Calculated properties

[r²SCAN + SOC] half-Heusler yttrium palladium bismuthide, hole carriers (remark: The undoped crystal's own electrons and holes change the coefficient by 10 μV/K or more up to 10¹⁹ per cm³ at 300 K, up to 10²⁰ at 600 K and up to 10²⁰ at 900 K, and the second set's often at heavier doping and lower temperature too. Those values, of which some even have their sign reversed, hang on the gap, and on giving electrons and holes the same relaxation time. HSE06 gives these bands a gap of 0.12 eV): maximum S²σ/τ at 300 K = 3.5 ×10¹⁰ W/(m K² s), maximum S²σ/τ at 600 K = 9.4 ×10¹⁰ W/(m K² s), maximum S²σ/τ at 900 K = 17 ×10¹⁰ W/(m K² s)